Computed values

compound; symmetry; case; method; result
HfTaP3O12; R3c; -; DFT (r2SCAN); "root-mean-square displacement of oxygen along the c axis at 298 K 0.120 angstrom; O RMS displacement ⊥ c at 298 K 0.118 angstrom"
Ti8ON7; Fm-3m; (311) facet, ON3 termination above Ti and, on the other side, Ti termination above 3 Ti; DFT (r2SCAN); "averaged surface energy E_surf 2.57 J/m^2; mean surface stress (fxx + fyy)/2 (tension positive) 1.0 N/m"
In4LiY5; P4/mmm; at 4 GPa; WC; density of states N(E) averaged over approximately EF ± 0.2 eV 0.681 states/eV per atom
Zn3Cd2HgTe6; Cm; -; PET-OMat-S+D3(BJ) (machine-learned potential); formation energy -0.31 eV per atom
Ga2NiLa; R-3m; -; DFT (r2SCAN); "C_abs/V of a small sphere in water (400–700 nm) 22 μm²/μm³; C_abs/V of a small sphere in water (700–1350 nm) 7.2 μm²/μm³"
SnGa3Pt4Ca2; P-4m2; -; DFT (r2SCAN); "plasma frequency ωp 3.91 eV; root-mean-square Fermi velocity 5.06 ×10⁵ m/s; electrical resistivity times electron MFP 17.2 ×10⁻¹⁶ Ω m²; lowest Drude plasma frequency 2.81 eV; largest principal value of ωp 4.35 eV; figure of merit ρλ along the optimal transport axis 13.6 ×10⁻¹⁶ Ω m²"
Sr3RhTiO7; I4mm; -; hybrid DFT (HSE06); "maximum magnitude of the atomic-sphere moment μ(Rh) 0.53 Bohr magnetons; maximum magnitude of the atomic-sphere moment μ(O) 0.17 Bohr magnetons"
AlNi9Ti2; P4/mmm; -; DFT (r2SCAN); "ε1 at 633 nm -7.5; imaginary dielectric function ε2(633 nm) 40"